According to r2SCAN+rVV10, amorphous As22Sb22Te32Se24 (remark: a learned potential made the glass) has a specific heat capacity in the harmonic approximation at 100 K of 0.189 J/g·K, a specific heat capacity in the harmonic approximation at 150 K of 0.215 J/g·K, a specific heat capacity in the harmonic approximation at 200 K of 0.226 J/g·K, a specific heat capacity in the harmonic approximation at 250 K of 0.231 J/g·K, a specific heat capacity in the harmonic approximation at 300 K of 0.234 J/g·K and a specific heat capacity in the harmonic approximation at 400 K of 0.238 J/g·K.
According to r2SCAN+rVV10, melt-quenched amorphous SiZrMgOxNy (Si:Zr:Mg = 66:19:15, O:N = 65:35) (remark: a learned potential made the glass) has a specific heat capacity in the harmonic approximation at 100 K of 0.210 J/g·K, a specific heat capacity in the harmonic approximation at 150 K of 0.345 J/g·K, a specific heat capacity in the harmonic approximation at 200 K of 0.460 J/g·K, a specific heat capacity in the harmonic approximation at 250 K of 0.555 J/g·K, a specific heat capacity in the harmonic approximation at 300 K of 0.632 J/g·K and a specific heat capacity in the harmonic approximation at 400 K of 0.745 J/g·K.
According to r2SCAN+rVV10, melt-quenched amorphous Si0.56Al0.38Ca0.06O1.75 (remark: a learned potential made the glass) has a specific heat capacity in the harmonic approximation at 100 K of 0.264 J/g·K, a specific heat capacity in the harmonic approximation at 150 K of 0.420 J/g·K, a specific heat capacity in the harmonic approximation at 200 K of 0.552 J/g·K, a specific heat capacity in the harmonic approximation at 250 K of 0.662 J/g·K, a specific heat capacity in the harmonic approximation at 300 K of 0.753 J/g·K and a specific heat capacity in the harmonic approximation at 400 K of 0.887 J/g·K.
According to r2SCAN+rVV10, melt-quenched amorphous As15Ge13Se72 (remark: a learned potential made the glass) has a specific heat capacity in the harmonic approximation at 500 K of 0.315 J/g·K and a specific heat capacity in the harmonic approximation at 600 K of 0.317 J/g·K.
According to r2SCAN+rVV10, melt-quenched amorphous As28Ga12Ge11Se49 (remark: a learned potential made the glass) has a specific heat capacity in the harmonic approximation at 500 K of 0.321 J/g·K and a specific heat capacity in the harmonic approximation at 600 K of 0.323 J/g·K.
According to r2SCAN+rVV10, melt-quenched amorphous Si0.82Y0.18O1.91 (remark: a learned potential made the glass) has a specific heat capacity in the harmonic approximation at 100 K of 0.246 J/g·K, a specific heat capacity in the harmonic approximation at 150 K of 0.378 J/g·K, a specific heat capacity in the harmonic approximation at 200 K of 0.487 J/g·K, a specific heat capacity in the harmonic approximation at 250 K of 0.576 J/g·K, a specific heat capacity in the harmonic approximation at 300 K of 0.650 J/g·K and a specific heat capacity in the harmonic approximation at 400 K of 0.762 J/g·K.
At the r2SCAN+rVV10 level, amorphous Ta39Al37Zr24 oxide (remark: a learned potential made the glass) shows a specific heat capacity in the harmonic approximation at 500 K of 0.483 J/g·K and a specific heat capacity in the harmonic approximation at 600 K of 0.503 J/g·K.
At the r2SCAN+rVV10 level, amorphous In77Sn17Ga6 oxide (remark: a learned potential made the glass) shows a specific heat capacity in the harmonic approximation at 500 K of 0.424 J/g·K and a specific heat capacity in the harmonic approximation at 600 K of 0.436 J/g·K.
At the r2SCAN+rVV10 level, amorphous Si65Mg35 oxide (remark: a learned potential made the glass) shows a specific heat capacity in the harmonic approximation at 100 K of 0.274 J/g·K, a specific heat capacity in the harmonic approximation at 150 K of 0.441 J/g·K, a specific heat capacity in the harmonic approximation at 200 K of 0.579 J/g·K, a specific heat capacity in the harmonic approximation at 250 K of 0.691 J/g·K, a specific heat capacity in the harmonic approximation at 300 K of 0.783 J/g·K and a specific heat capacity in the harmonic approximation at 400 K of 0.917 J/g·K.
At the r2SCAN+rVV10 level, melt-quenched amorphous Sb59Se41 (remark: a learned potential made the glass) shows a specific heat capacity in the harmonic approximation at 100 K of 0.190 J/g·K, a specific heat capacity in the harmonic approximation at 150 K of 0.214 J/g·K, a specific heat capacity in the harmonic approximation at 200 K of 0.224 J/g·K, a specific heat capacity in the harmonic approximation at 250 K of 0.229 J/g·K, a specific heat capacity in the harmonic approximation at 300 K of 0.232 J/g·K and a specific heat capacity in the harmonic approximation at 400 K of 0.235 J/g·K.
According to r²SCAN, a-Ta0.5Y0.5 (remark: a learned potential made the glass) has a specific heat capacity in the harmonic approximation at 100 K of 0.148 J/g·K, a specific heat capacity in the harmonic approximation at 150 K of 0.167 J/g·K, a specific heat capacity in the harmonic approximation at 200 K of 0.174 J/g·K, a specific heat capacity in the harmonic approximation at 250 K of 0.178 J/g·K, a specific heat capacity in the harmonic approximation at 300 K of 0.180 J/g·K and a specific heat capacity in the harmonic approximation at 400 K of 0.182 J/g·K.
According to r2SCAN+rVV10, melt-quenched amorphous SiBaYOxNy (Si:Ba:Y = 70:20:10, O:N = 84:16) (remark: a learned potential made the glass) has a specific heat capacity in the harmonic approximation at 100 K of 0.213 J/g·K, a specific heat capacity in the harmonic approximation at 150 K of 0.314 J/g·K, a specific heat capacity in the harmonic approximation at 200 K of 0.396 J/g·K, a specific heat capacity in the harmonic approximation at 250 K of 0.464 J/g·K, a specific heat capacity in the harmonic approximation at 300 K of 0.519 J/g·K and a specific heat capacity in the harmonic approximation at 400 K of 0.602 J/g·K.
At the r2SCAN+rVV10 level, melt-quenched amorphous As49Se21Te30 (remark: a learned potential made the glass) shows a specific heat capacity in the harmonic approximation at 500 K of 0.268 J/g·K and a specific heat capacity in the harmonic approximation at 600 K of 0.269 J/g·K.
According to r2SCAN+rVV10, melt-quenched amorphous In0.85Si0.15O1.575 (remark: a learned potential made the glass) has a specific heat capacity in the harmonic approximation at 500 K of 0.450 J/g·K and a specific heat capacity in the harmonic approximation at 600 K of 0.465 J/g·K.
At the r2SCAN+rVV10 level, melt-quenched amorphous Hf0.95Nb0.05O2.025 (remark: a learned potential made the glass) shows a specific heat capacity in the harmonic approximation at 100 K of 0.116 J/g·K, a specific heat capacity in the harmonic approximation at 150 K of 0.172 J/g·K, a specific heat capacity in the harmonic approximation at 200 K of 0.217 J/g·K, a specific heat capacity in the harmonic approximation at 250 K of 0.251 J/g·K, a specific heat capacity in the harmonic approximation at 300 K of 0.276 J/g·K and a specific heat capacity in the harmonic approximation at 400 K of 0.308 J/g·K.
According to r2SCAN+rVV10, melt-quenched amorphous Si0.69Zr0.24B0.07O1.965 (remark: a learned potential made the glass; the cells have voids) has a specific heat capacity in the harmonic approximation at 100 K of 0.237 J/g·K, a specific heat capacity in the harmonic approximation at 150 K of 0.364 J/g·K, a specific heat capacity in the harmonic approximation at 200 K of 0.468 J/g·K, a specific heat capacity in the harmonic approximation at 250 K of 0.555 J/g·K, a specific heat capacity in the harmonic approximation at 300 K of 0.627 J/g·K and a specific heat capacity in the harmonic approximation at 400 K of 0.735 J/g·K.